Calculated properties

Boltzmann equation in r2SCAN gives SrBiO3 (P21/c) a wave-like tunneling fraction of the lattice thermal conductivity at 300 K from the Boltzmann transport equation with r2SCAN of 28.89 %, a κL,max/κL,min at 300 K (r2SCAN, BTE) of 1.07, a κ_lat along the lowest-conductivity axis (T = 300 K, BTE, r²SCAN) of 1.83 W m-1 K-1, a r2SCAN Boltzmann-equation mean phonon linewidth relative to frequency at 300 K of 5.57 % and a r2SCAN BTE lattice thermal conductivity at 300 K, averaged over x, y and z of 1.90 W m-1 K-1.
Boltzmann equation in r2SCAN+rVV10 predicts that wurtzite CdTe has a wave-like tunneling fraction of the lattice thermal conductivity at 300 K from the Boltzmann transport equation with r2SCAN of 1.44 %, a r2SCAN+rVV10 anisotropy ratio (max/min) of the lattice thermal conductivity at 300 K of 1.06, a lattice thermal conductivity along the least conductive direction at 300 K (dispersion-corrected r2SCAN) of 3.86 W m-1 K-1, a mean fractional phonon linewidth ⟨Γ/ω⟩ at T = 300 K from vdW-corrected r²SCAN of 3.0 % and a r2SCAN BTE lattice thermal conductivity at 300 K, averaged over x, y and z of 3.94 W m-1 K-1. As measured, CdTe (F-43m) has a thermal conductivity of 0.06 W/(cm K) (298 K, approximate value).
Boltzmann equation in r2SCAN+rVV10 gives cubic Ca₃PbSe₄ (Pm-3m) a wave-like tunneling fraction of the lattice thermal conductivity at 300 K from the Boltzmann transport equation with r2SCAN of 2.94 %, a κL,max/κL,min at 300 K (r2SCAN, BTE) of 1.00, a κ_lat along the lowest-conductivity axis (T = 300 K, BTE, r²SCAN) of 7.34 W m-1 K-1, a r2SCAN Boltzmann-equation mean phonon linewidth relative to frequency at 300 K of 1.33 % and a r2SCAN BTE lattice thermal conductivity at 300 K, averaged over x, y and z of 7.34 W m-1 K-1.
Boltzmann equation in r2SCAN predicts that tetragonal Ag₂BeS₄Sn (I-42m) has a wave-like tunneling fraction of the lattice thermal conductivity at 300 K from the Boltzmann transport equation with r2SCAN of 15.27 %, a κL,max/κL,min at 300 K (r2SCAN, BTE) of 1.70, a κ_lat along the lowest-conductivity axis (T = 300 K, BTE, r²SCAN) of 0.76 W m-1 K-1, a r2SCAN Boltzmann-equation mean phonon linewidth relative to frequency at 300 K of 5.35 %, a r2SCAN BTE lattice thermal conductivity at 300 K, averaged over x, y and z of 1.12 W m-1 K-1 and an isotropically averaged lattice contribution to the thermal conductivity for a crystallite size of 20 nm at 300 K (DFT, r2SCAN) of 0.731 W m-1 K-1.
Boltzmann equation in r2SCAN+rVV10 gives Cu2InAlSe4 (I-4) a wave-like tunneling fraction of the lattice thermal conductivity at 300 K from the Boltzmann transport equation with r2SCAN of 2.00 %, a κL,max/κL,min at 300 K (r2SCAN, BTE) of 1.01, a κ_lat along the lowest-conductivity axis (T = 300 K, BTE, r²SCAN) of 5.45 W m-1 K-1, a r2SCAN Boltzmann-equation mean phonon linewidth relative to frequency at 300 K of 2.10 % and a r2SCAN BTE lattice thermal conductivity at 300 K, averaged over x, y and z of 5.47 W m-1 K-1.
Boltzmann equation in r2SCAN predicts that BaNb2O6 (C2221) has a wave-like tunneling fraction of the lattice thermal conductivity at 300 K from the Boltzmann transport equation with r2SCAN of 34.00 %, a κL,max/κL,min at 300 K (r2SCAN, BTE) of 1.29, a κ_lat along the lowest-conductivity axis (T = 300 K, BTE, r²SCAN) of 1.79 W m-1 K-1, a r2SCAN Boltzmann-equation mean phonon linewidth relative to frequency at 300 K of 3.72 % and a κl,avg at T = 300 K (r²SCAN) of 1.97 W m-1 K-1.
Boltzmann equation in r2SCAN+rVV10 gives orthorhombic SnTe₄Zr (Cmc2₁) (remark: relaxed again to a volume 10% larger than its try's) a wave-like tunneling fraction of the lattice thermal conductivity at 300 K from the Boltzmann transport equation with r2SCAN of 1.91 %, a κL,max/κL,min at 300 K (r2SCAN, BTE) of 7.21, a κ_lat along the lowest-conductivity axis (T = 300 K, BTE, r²SCAN) of 0.83 W m-1 K-1 and a r2SCAN Boltzmann-equation mean phonon linewidth relative to frequency at 300 K of 1.69 %.
Boltzmann equation in r2SCAN gives stannite-type Ag₂S₄SnZn a wave-like tunneling fraction of the lattice thermal conductivity at 300 K from the Boltzmann transport equation with r2SCAN of 9.48 %, a κL,max/κL,min at 300 K (r2SCAN, BTE) of 1.87, a κ_lat along the lowest-conductivity axis (T = 300 K, BTE, r²SCAN) of 0.84 W m-1 K-1, a r2SCAN Boltzmann-equation mean phonon linewidth relative to frequency at 300 K of 4.04 % and a r2SCAN BTE lattice thermal conductivity at 300 K, averaged over x, y and z of 1.33 W m-1 K-1.